Calculated properties

crystal & space group & case & method & remark & CBM effective mass [m_e] \\
\hline
InAlGa2Sb4 & Amm2 & - & r2SCAN meta-GGA & - & 0.04 \\
K2SnBr6 & P21/c & - & r2SCAN+rVV10 & - & 0.66 \\
H8 N8 Na1 O12 Rh1 & Fm-3, No. 202 & - & r2SCAN meta-GGA & - & 8.90 \\
Cd8 S1 Se7 & F-43m, No. 216 & - & r2SCAN meta-GGA & - & 0.11 \\
CaC2-III & C2/m & - & HSE06 hybrid DFT & - & 0.49 \\
Ba1 Ni1 S4 Sc2 & Cmcm, No. 63 & - & r2SCAN meta-GGA & - & 1.10 \\
Ba3 O7 U2 & C2, No. 5 & - & r2SCAN+U & - & 1.10 \\
Cd1 La2 O2 Se2 & P4$_{2}$/nmc, No. 137 & - & r2SCAN meta-GGA & - & 0.36 \\
LuNbO4 & C2/m & - & r2SCAN meta-GGA & - & 1.30 \\
Cd2 F8 Pb1 Zn1 & P2/m, No. 10 & - & r2SCAN meta-GGA & - & 0.93 \\
Cs1 Sc1 Se4 & P4/nbm, No. 125 & - & r2SCAN+rVV10 & - & 0.65 \\
KCo2Se2 & I4/mmm & - & r2SCAN meta-GGA & - & 7.40 \\
Cu2ZnSiSe4 & I-4 & - & r2SCAN meta-GGA & - & 0.15 \\
La2 Mg1 O6 Si1 & R-3, No. 148 & -3.6% biaxial strain in the (0001) plane, other dimensions held & GGA-PBEsol & - & 0.59 \\
Ba4 Na1 O12 U3 & Im-3m, No. 229 & - & r2SCAN+U & - & 6.60 \\
Li2AcAlTeSe2S & P1 & - & mBJ & doubtful & 0.90 \\